Calculated properties

crystal, symmetry, case, method, result
MgZnS2, Pmc21, "(010) surface, 6.8 Å film", mBEEF, calculated Eg 3.62 eV
triclinic Ga3AlO6, P-1, -, DFT-r2SCAN, dE_g/dT at room temperature -0.78 meV/K; zero-point renormalisation (ZPR) of Eg -587 meV; band-gap renormalisation ΔEg at room temperature -703 meV; band gap shift ΔEg at room temperature relative to 0 K -116 meV; mean optical dielectric constant 3.60